Simulation summary

r²SCAN+rVV10 with HSE06 band edges predicts that Pnma Bi2S3(100) on P-4m2 HgCdTe2(100) [zincblende (110)] has a ΔEv (Bi2S3 relative to HgCdTe2) of -1.08 eV.
r²SCAN+rVV10 with HSE06 band edges gives cubic GeTe(110) covered by tetragonal InGaAs2(100) [zincblende (110)] a ΔEv (InGaAs2 relative to GeTe) of -0.637 eV and a ΔEc (InGaAs2 relative to GeTe) of -0.360 eV.
r²SCAN+rVV10 with HSE06 band edges predicts that cubic AlAs(100) covered by tetragonal ThOS(001) has a ΔEv (ThOS relative to AlAs) of -1.77 eV and a ΔEc (ThOS relative to AlAs) of -1.90 eV.
r²SCAN+rVV10 with HSE06 band edges gives cubic GaP(100) covered by cubic SrN2O6(100) a ΔEv (SrN2O6 relative to GaP) of -4.16 eV and a ΔEc (SrN2O6 relative to GaP) of -0.590 eV.
r²SCAN+rVV10 with HSE06 band edges gives cubic SiGe(110) covered by orthorhombic Rb2ZnCl4(001) a ΔEv (Rb2ZnCl4 relative to SiGe) of -4.20 eV and a ΔEc (Rb2ZnCl4 relative to SiGe) of 0.76 eV.
r²SCAN+rVV10 with HSE06 band edges gives P-3m1 HfS2(0001) on Fm-3m ZrO2(111), fit 2 a ΔEv (HfS2 relative to ZrO2) of 1.11 eV and a ΔEc (HfS2 relative to ZrO2) of -2.04 eV.
r²SCAN+rVV10 with HSE06 band edges predicts that cubic RbI(100) covered by cubic AlSb(110) has a ΔEv (AlSb relative to RbI) of 2.10 eV and a ΔEc (AlSb relative to RbI) of -0.95 eV.
r²SCAN+rVV10 with HSE06 band edges predicts that tetragonal SmSF(001) covered by rhombohedral RbNdS2(10-14) (remark: 4f levels left out) has a ΔEv (RbNdS2 relative to SmSF) of 0.786 eV and a ΔEc (RbNdS2 relative to SmSF) of 1.82 eV.
r²SCAN+rVV10 with HSE06 band edges gives cubic BaO(100) covered by tetragonal ZnGeP2(100) a ΔEv (ZnGeP2 relative to BaO) of 1.85 eV and a ΔEc (ZnGeP2 relative to BaO) of 0.490 eV.
r²SCAN+rVV10 with HSE06 band edges predicts that P-4m2 InGaSb2(100) [zincblende (110)] on P-4m2 Ga2AsP(112) [zincblende (110)] has a ΔEv (InGaSb2 relative to Ga2AsP) of 0.42 eV and a ΔEc (InGaSb2 relative to Ga2AsP) of -1.23 eV.
r²SCAN+rVV10 with dielectric-dependent hybrid r²SCAN band edges gives tetragonal InGaSb2(112) [zincblende (110)] covered by chalcopyrite ZnSnSb2(110), fit 2 (remark: not checked against measurements) a ΔEv (ZnSnSb2 relative to InGaSb2) of -0.04 eV and a ΔEc (ZnSnSb2 relative to InGaSb2) of 0.23 eV.
r²SCAN+rVV10 with HSE06 band edges predicts that rhombohedral MoS2(0001) covered by perovskite GdGaO3(110) (remark: 4f levels left out) has a ΔEv (GdGaO3 relative to MoS2) of -2.18 eV and a ΔEc (GdGaO3 relative to MoS2) of 2.24 eV.
r²SCAN+rVV10 with HSE06 band edges gives Fm-3m RbCl(110) on Ia-3 La2O3(110) a ΔEv (RbCl relative to La2O3) of -1.57 eV and a ΔEc (RbCl relative to La2O3) of -0.189 eV.
HSE06 gives tetragonal ZnSnP2(101) covered by tetragonal ZnSnAs2(101), fit 3 (remark: not checked against measurements) a ΔEv (ZnSnAs2 relative to ZnSnP2) of 0.44 eV and a ΔEc (ZnSnAs2 relative to ZnSnP2) of -0.62 eV.
r²SCAN+rVV10 with HSE06 band edges gives orthorhombic Pb3O4(100) covered by Ruddlesden-Popper Ba2ZrS4(001) a ΔEv (Ba2ZrS4 relative to Pb3O4) of -0.11 eV and a ΔEc (Ba2ZrS4 relative to Pb3O4) of -0.49 eV.
r²SCAN+rVV10 gives tetragonal CuInSe2(101) covered by tetragonal AgAlSe2(101), fit 4 (remark: this method missed its lab check) a ΔEv (AgAlSe2 relative to CuInSe2) of -0.81 eV and a ΔEc (AgAlSe2 relative to CuInSe2) of 0.95 eV.
r²SCAN+rVV10 with HSE06 band edges predicts that cubic Ca3SnO(110) covered by cubic AlP(110) has a ΔEv (AlP relative to Ca3SnO) of -2.38 eV and a ΔEc (AlP relative to Ca3SnO) of -0.36 eV.
r²SCAN+rVV10 with HSE06 band edges gives cubic SrO(100) covered by tetragonal Ba4Sb2O(001) a ΔEv (Ba4Sb2O relative to SrO) of 2.52 eV and a ΔEc (Ba4Sb2O relative to SrO) of -1.30 eV.
r²SCAN+rVV10 with HSE06 band edges predicts that tetragonal ZnCN2(100) covered by monoclinic Al2O3(100) has a ΔEv (Al2O3 relative to ZnCN2) of -0.999 eV and a ΔEc (Al2O3 relative to ZnCN2) of 0.719 eV.
r²SCAN+rVV10 with HSE06 band edges predicts that tetragonal RbAgO(110) covered by monoclinic Nb2O5(100), fit 2 has a ΔEv (Nb2O5 relative to RbAgO) of -0.302 eV and a ΔEc (Nb2O5 relative to RbAgO) of 0.924 eV.
r²SCAN+rVV10 with HSE06 band edges gives orthorhombic CaSc2O4(001) covered by orthorhombic CsS(011) a ΔEv (CsS relative to CaSc2O4) of 1.90 eV and a ΔEc (CsS relative to CaSc2O4) of -0.59 eV.
r²SCAN+rVV10 with HSE06 band edges predicts that hexagonal InGaO3(0001) covered by tetragonal Bi2O2Se(112) has a ΔEv (Bi2O2Se relative to InGaO3) of 1.95 eV.
r²SCAN+rVV10 with HSE06 band edges gives P63/mmc BN(0001) on P-3m1 Pr2O2S(0001) (remark: 4f levels left out) a ΔEv (BN relative to Pr2O2S) of -0.740 eV and a ΔEc (BN relative to Pr2O2S) of 0.901 eV.
r²SCAN+rVV10 with HSE06 band edges gives cubic Na2S(110) covered by trigonal Si3N4(10-10) a ΔEv (Si3N4 relative to Na2S) of -0.55 eV and a ΔEc (Si3N4 relative to Na2S) of 2.01 eV.